Simulation summary

r²SCAN run on TiV4W2 intermetallic in P1, triclinic finished: density of electronic states at εF = 1.04 per eV per atom
r²SCAN run on AgMnS2 (silver manganese sulfide) in Cm, monoclinic finished: density of electronic states at εF = 0.24 per eV per atom
r²SCAN run on Ni2RuIrAl4 intermetallic in R-3m, rhombohedral finished: density of electronic states at εF = 0.48 per eV per atom
r²SCAN run on ordered Ga0.625Al0.375 in C2/m, monoclinic finished: density of electronic states at εF = 0.38 per eV per atom
r²SCAN run on TaFeIrGa intermetallic in F-43m, cubic finished: density of electronic states at εF = 0.29 per eV per atom
r2SCAN+rVV10 run on Sn2PTe in R-3m, rhombohedral finished: density of electronic states at εF = 0.50 per eV per atom
r²SCAN run on Sc4Ag3Ga intermetallic in P4/mmm, tetragonal finished: density of electronic states at εF = 0.69 per eV per atom
r²SCAN run on ZrRhIr intermetallic in P63/mmc, hexagonal finished: density of electronic states at εF = 0.63 per eV per atom